First-principles data

Calculations on Hf₂LuO₈Ta (space group #1) with r2SCANh yield a cell volume V of 133.4 Å³ and a number of atoms in the cell of 12. Calculations on AlGa₂P₃ (space group #119) with GFN1-xTB (tight binding) yield a cell volume V of 265.2 Å³ and a number of atoms in the cell of 12. Calculations on Ga2AsN (space group P-4m2) with PBE yield a unit cell volume (4 atoms) of 68.34 Å³. With HSE06, we obtain for ordered Na₀.₈K₀.₂I (space group #71) a cell volume (20 atoms) of 730.0 Å³. With HSE06, we obtain for MoSi₂V₃ (space group #65) a unit cell volume (Z = 2) of 158.2 Å³. Calculations on Al₂Ga₂SeTe₅ (space group #8) with HSE06+D3(BJ) yield a volume of the unit cell of 527.9 Å³ and a number of atoms in the cell of 20. Calculations on Au2Ag (space group P63/mmc) with r²SCAN yield a unit cell volume of 106.7 Å³ and a number of formula units Z of 2. With r2SCAN+rVV10, we obtain for Ba₄Mo₉S₂₂ (space group #1) a volume of the conventional unit cell (70 atoms) of 1491 Å³. Calculations on Cd₅S₂Se₃ (space group #160) with r²SCAN yield a cell volume (hexagonal axes) of 822.6 Å³ and a number of formula units Z of 3. With PET-OMat-S (machine-learned potential), we obtain for GaIn₂N₆Sc₃ (space group #156) a conventional cell volume of 175.2 Å³, a number of atoms in the cell of 12 and a volume per atom of 14.60 Å³. With r2SCAN+rVV10, we obtain for NbNiTe₂ (space group #53) a cell volume (16 atoms) of 364.3 Å³. Calculations on LuZn3Hf3F21 (space group C2/c) with r²SCAN yield a conventional cell volume of 1837 Å³ and a number of atoms in the cell of 112.